First-principles data

With r²SCAN, from the optical spectrum, we obtain for tetragonal Na2Pd in I4/mcm a plasma frequency of the conduction electrons of 5.09 eV.
With r²SCAN+rVV10, we obtain for a (001)-oriented surface of monoclinic CaN in C2/m a surface energy γ of 0.87 J/m^2.